First-principles data

[GGA-PBEsol] orthorhombic tridymite (SiO2) (space group C2221): unit cell volume (24 atoms) = 369.1 Å³